Calculations on strontium gallium tin hydride (SrGaSnH) in P3m1, #156 with PET-OMAD-S (machine-learned potential) yield a min. optical phonon freq. at Γ (imag. as negative) of 107.0 cm⁻¹, a mean coefficient of linear thermal expansion at room temperature of 17.62 ppm/°C, a linear thermal expansivity normal to the c-axis at room temperature of 13.99 ppm/°C, a c-axis coefficient of thermal expansion (CTE) at room temperature of 24.89 ppm/°C, a thermodynamic Grüneisen parameter γ_th at room temperature of 1.310 and an isobaric heat capacity at room temperature of 82.12 J/(mol K).